Computed values

Fe<sub>2</sub>PdPtTe<sub>8</sub> [C2/m, monoclinic], (001) plane strained biaxially by +1% | PBEsol+DMFT | electronic heat capacity coefficient γ 50.87 mJ/(mol K²)
Co<sub>8</sub>Pt<sub>3</sub> [C2/m, monoclinic] | PBEsol+DMFT | electronic heat capacity coefficient γ 153.4 mJ/(mol K²)
Ti<sub>2</sub>Nb<sub>2</sub>CN<sub>3</sub> [P4mm, tetragonal], (110) surface plane, thickness t = 8.7 Å | PBEsol+DMFT | electronic heat capacity coefficient γ 8.664 mJ/(mol K²)
Mo<sub>3</sub>As [Pm-3n, cubic] | PBEsol+DMFT | electronic heat capacity coefficient γ 5.700 mJ/(mol K²)